r2SCAN+U run on CaCo(CO3)2 in R-3, at 300 K finished: lattice thermal conductivity along the a axis within a single 100 nm grain = 4.7 W/(m·K), intragrain lattice thermal conductivity along b for a grain size of 100 nm = 4.7 W/(m·K), single-grain lattice thermal conductivity κl (c axis, 100 nm grain) = 3.5 W/(m·K)
HSE06 hybrid DFT run on Mg3BiN in Pm-3m finished: computed Eg (direct) = 1.47 eV, computed energy gap including spin-orbit interaction = 0.80 eV, computed direct band gap with SOC = 1.09 eV
r2SCAN meta-GGA run on CaZn3Ge2 in C2/m finished: 3d-projected local density of states at the Fermi level per eV per calcium atom = 0.15, 3d-projected local density of states at the Fermi level per eV per zinc atom = 0.008, 4s-projected local density of states at the Fermi level per eV per germanium atom = 0.040, 4p-projected local density of states at the Fermi level per eV per germanium atom = 0.22
r2SCAN meta-GGA run on tetragonal Ga4Ir3RhY2 in P-4m2, tetragonal finished: mean Bader basin volume V_Bader of Y = 15.3 Å3, mean Bader basin volume V_Bader of Rh = 19.3 Å3, mean Bader basin volume V_Bader of Ir = 25.0 Å3, mean Bader basin volume V_Bader of Ga = 13.5 Å3
r2SCAN+U+rVV10 run on TlMgMnCl6 in P-3 finished: net magnetic moment μ = 0.00 μ_B/atom
r2SCAN+U+rVV10 run on monoclinic CaCl6KTi in C2/c, monoclinic finished: E_f = -2.26 eV atom⁻¹
SG4 run on SrY4Pt4 in C2/m finished: DOS near EF (about ±0.4 eV) = 0.686 states/eV per atom
HSE06 hybrid DFT run on rhombohedral AlF6K2Li(11-20), top layer 2 F, then K2LiAlF2, from the bulk band edges finished: surface ionization potential = 10.06 eV
r2SCAN meta-GGA run on trigonal Li2P2Th in P-3m1, trigonal, T = 300 K finished: phonon frequency below which 50% of the heat is carried = 49 1/cm, phonon frequency below which 90% of the heat is carried = 194 1/cm
r2SCAN meta-GGA run on Mo in Im-3m, (100) surface, ending in Mo over Mo finished: surface relaxation Δz of the outer Mo atoms (relative to the slab center, outward positive) = -0.17 Å
BEEF-vdW run on tetragonal Ge2NpPd2 in I4/mmm, tetragonal finished: cell volume per atom = 19.1 A^3/atom
r2SCAN meta-GGA run on rhombohedral CoRu3Sb9Te3 in R3, rhombohedral finished: calculated density = 7.65 g/cm3, formation energy with respect to competing phases = 9 meV/atom, atomisation energy per atom = 3.60 eV atom⁻¹
r2SCAN meta-GGA run on rhombohedral Ba2InMg6Zn in R-3m, rhombohedral finished: bulk modulus B0 = 30 GPa
r2SCAN meta-GGA run on tetragonal AlAuNbNi in P4mm, tetragonal finished: R at λ = 450 nm = 45 %, R at λ = 550 nm = 52 %, R at λ = 633 nm = 49 %, R at λ = 650 nm = 47 %
r2SCAN meta-GGA run on SrPtTeO6 in P312, at 300 K finished: κ-weighted median phonon group velocity for transport along the most conductive direction = 2.1 km/s, median lifetime of the phonons responsible for heat conduction along the easiest heat-flow direction = 15 ps
r2SCAN meta-GGA run on Ga5As2Sb3 in I-4m2, Sn substituting for Sb (site 2 of 2), 1 in 9 finished: lattice constant a = 4.195 Å, unit cell dimension c = 29.91 Å, average distance from the impurity site to the 4 nearest atoms = 2.597 Å, volume change per atom = 0.017 %
r2SCAN meta-GGA run on Eu3Ga2P4 in C2/c finished: electric field gradient Vzz at Ga = 1.25 ×10²¹ V/m², Ga-site field-gradient asymmetry parameter = 0.87, unsigned quadrupole coupling constant (QCC) of Ga = 5.16 MHz, position of the highest-frequency peak in the gallium NQR spectrum = 2.89 MHz
HSE06+D3(BJ) run on triclinic divanadium pentoxide in P-1, triclinic (remark: doubtful) finished: hole effective mass (harmonic mean over directions) = 2.503 mₑ
r2SCAN+rVV10 run on trigonal Al2Mg2Se3Te2 in P-3m1, trigonal, T = 300 K finished: third-order force as a percentage of the second-order force for classical thermal displacements = 20, percent of heat-carrying phonon scattering due to four-phonon processes = 10, off-diagonal contribution to lattice thermal conductivity in percent = 4
DFT-LDA run on Ba2V5O9 in P4/mmm, neutral Ba vacancy, 32-atom cell finished: DOS near EF (about ±0.4 eV) = 0.403 states/eV per atom
r2SCAN meta-GGA run on Sr3In2Sn4 in C2/m finished: mean Bader basin volume V_Bader of Sr = 21.9 Å3, mean Bader basin volume V_Bader of In = 29.0 Å3, mean Bader basin volume V_Bader of Sn = 40.6 Å3
r2SCAN+rVV10 run on monoclinic Zn(HSeO3)2·2H2O in P21/c, monoclinic finished: bulk modulus B0 = 26 GPa
an optimally tuned hybrid (PBE-based) run on cubic barium metastannate in Pm-3m, cubic finished: optimally tuned short-range exact-exchange fraction = 24.9 %, quadratic spread of the Wannier function used to tune the functional = 1.00 Å²
r2SCAN+rVV10 run on C4H14MnN8O6 in P-1 finished: depth of the opposite-spin VBM below the overall VBM = 1.59 eV, onset of opposite-spin states above the bottom of the conduction band = 0.02 eV